Compound, Symmetry, Case, Theory, Remark, Result
Be₃Cs₂S₄, Ibam, -, r2SCAN, -, electron effective mass for density of states calculations 0.49 m_0; N_c at 300 K 8.5e+18 cm^-3; energy difference between the first and second conduction bands 0.59 eV; m_h* 2.0 m_0; hole DOS effective mass 2.1 m_0; effective DOS N_v (T = 300 K) 7.4e+19 cm^-3
Er₃S₆Sm, P2₁/m, -, r2SCAN, -, m_e* 0.71 m_0
KLuTe₃Zn, Cmcm, -, "AMSET without the carriers' screening of phonons (r²SCAN's bands fitted to HSE06's, with spin-orbit coupling)", -, "p-type carrier mobility at 600 K computed with AMSET 14 cm²/(V s); (S²σ)_max for hole doping (AMSET, T = 600 K) 4.8 μW/(cm K²); Seebeck coefficient calculated with AMSET at 600 K and a hole concentration of 10¹⁹ cm⁻³ 334 μV/K; ZT_max (p-type, T = 600 K, κ_ph assumed) 0.23; AMSET-calculated p-type mobility at 600 K along the axis with the second-highest mobility 13 cm²/(V s); inverse hole lifetime due to polar phonons in the impurity-free crystal at 600 K 259.6 per ps"
SrYPt2Ga2, P-3m1, -, r2SCAN, -, number of electrons in occupied 4d states per Y atom 2.1; centre of gravity of the occupied Y 4d states with respect to the Fermi energy -3.06 eV; number of electrons in occupied 5d states per Pt atom 9.1; centre of gravity of the occupied Pt 5d states with respect to the Fermi energy -3.37 eV; number of electrons in occupied 4s states per Ga atom 1.3; centre of gravity of the occupied Ga 4s states with respect to the Fermi energy -6.54 eV
"InAs₀.₂₅P₀.₇₅/InAs₀.₆₈₇₅P₀.₃₁₂₅ heterostructure, (001) orientation, at the in-plane lattice constant of InP", -, -, HSE06+SOC, -, conduction-band edge of the second layer above that of the first layer -0.203 eV; valence-band edge of the first layer above that of the second layer -0.260 eV; calculated E_g(first layer) 1.094 eV; calculated E_g(second layer) 0.631 eV
SrCaAuSb, F-43m, -, PET-OMAD-S (machine-learned potential), -, v_L (polycrystal) 3.312 km s⁻¹; transverse acoustic velocity v_T in polycrystalline form 1.812 km s⁻¹; Debye temperature Θ_D from the average sound velocity 200.1 K
BaHfS₂Se, P4/mmm, -, r²SCAN+rVV10, -, electric field gradient V_zz at Ba 1.28 ×10²¹ V/m²; η_Q(Ba) 0.00; absolute value of the nuclear quadrupole coupling constant of barium 7.28 MHz; highest zero-field quadrupole resonance frequency of the Ba nuclei 3.64 MHz; electric field gradient V_zz at Hf 12.6 ×10²¹ V/m²; η_Q(Hf) 0.00
Co2ZnIn5, P42/m, -, r2SCAN, -, magnetic moment at the Co site 0.59 Bohr magnetons
C₂NV₆, P-3m1, -, r2SCAN, -, worst-axis resistivity scaling figure of merit ρ_0 × λ 33.1 ×10⁻¹⁶ Ω m²
Nb₃Sc₂Si₄, P2₁/c, -, r2SCAN, -, worst-axis resistivity scaling figure of merit ρ_0 × λ 30.9 ×10⁻¹⁶ Ω m²
Y4Sc3S8, R-3m, -, r2SCAN, -, magnetic moment 0.0 μ_B/atom
NbTa₂Ti₅, Fmm2, -, r2SCAN, -, magnetic moment 0.0 μ_B/atom
Bi₂NSSr₆, Fm-3m, -, r²SCAN+rVV10, -, D(E_F) 0.30 per eV per atom
MoNiSi, Pnma, -, r2SCAN, -, formation energy -0.5 eV atom⁻¹
Li₂S₄SiZn, I-4, "(100) surface plane, 5.5 Å thick film", HSE06, -, surface formation energy 0.5 J/m²
HfN₄Y₃, Cmmm, -, r2SCAN, -, mass density 7.60 g cm⁻³; energy relative to the most stable decomposition products 10 meV per atom; E_coh 6.70 eV atom⁻¹; electronic DOS g(E_F) 0.14 per eV per atom
Sc2Zn6Ge3, P-62m, -, r2SCAN, -, dip position in the reflection spectrum 440 nm; R_min at the reflectivity dip 57 %
Ca₃Fe₂Mo₂O₁₂, P1, -, r²SCAN+U, -, ΔE to next VB (same spin) 0.02 eV
MnAlTeO6, C2/c, -, r²SCAN+U, -, calculated minimum direct band gap 0.99 eV; calculated E_g (with SOC) 0.89 eV
"amorphous germanium-antimony-sulfur (31 at.% Ge, 33 at.% Sb and 36 at.% S)", -, -, r²SCAN+rVV10, a learned potential made the glass, high-frequency dielectric constant 16.2; static dielectric constant 28.4
BaLu₂S₄, Pnma, temp. 600 K, r2SCAN, -, cubic-to-harmonic force ratio in percent at classical thermal displacements 25; 100 × τ_4ph⁻¹/τ_total⁻¹ for heat-carrying modes 8; coherence contribution to lattice thermal conductivity in percent 12
magnesium indium oxide (MgIn₂O₄), P4₁22, -, HSE06, -, calculated minimum direct band gap 3.11 eV; calculated E_g (with SOC) 3.09 eV
Ge₂MgMnO₆, C2/c, -, r²SCAN+U, -, ratio of bulk modulus to shear modulus 1.98; longitudinal elastic wave velocity (v_l) 6.60 km s⁻¹; transverse elastic wave velocity v_t 3.62 km s⁻¹; Debye sound velocity v_D 4.04 km s⁻¹; θ_D 534 K; minimum phonon thermal conductivity 1.5 W/(m·K)
Mg5MnS6, C2/m, -, optB88-vdW+SOC, -, max. atomic spin moment m_s 4.282 Bohr magnetons; maximum magnitude of the site-projected orbital moment 0.005 Bohr magnetons